First-principles data

compound & space group & theory & calculated onset above band gap [eV] & onset of direct absorption at 10 per μm [eV] & direct absorption at 589 nm [per μm] & efficiency of an ideal solar cell 0.5 μm thick by direct absorption [%] \\
\hline
orthorhombic K$_2$CdZnAs$_2$ & Ibam, no. 72 & r²SCAN+rVV10 shifted to the HSE06 gap & 0.25 & 2.50 & 5.8 & 24.6 \\